Computed values

formula & space group & case & method & formation energy (charge +1, Fermi level at VBM) [eV] & formation energy (charge -1, Fermi level at VBM) [eV] \\
\hline
Tm4O4(BO3)Cl & P21/c & interstitial H, in the growth that favours it most & r2SCAN with HSE06 band edges & -1.57 & 5.63 \\